Compound  Symmetry  Theory  Result
AlCa2O5Sc  Ima2  r2SCAN  volume of the unit cell 455.4 Å³; number of atoms in the cell 36
FeNb6Pd  Pm-3  r2SCAN  volume of the unit cell 133.7 Å³; number of formula units Z 1
CsKRb2Mg4Sb4  I4mm  LDA  volume of the unit cell 765.6 Å³; number of atoms in the cell 24
Cu4Nb  I4/m  r2SCAN  volume of the unit cell (10 atoms) 128.3 Å³; volume per atom 12.83 Å³
CuO2Pd  Pmna  PBE  volume of the unit cell 95.92 Å³; number of atoms in the cell 8; volume per atom 11.99 Å³
Ag7Cd  Cmmm  PBEsol  volume of the unit cell (Z = 2) 271.7 Å³; volume per atom 16.98 Å³
BaInLa4N4  Cmmm  PBE  volume of the unit cell (20 atoms) 456.0 Å³
Co5RuCu  I4mm  SevenNet-0 (machine-learned potential)  volume of the unit cell 162.5 Å³; number of atoms in the cell 14; volume per atom 11.61 Å³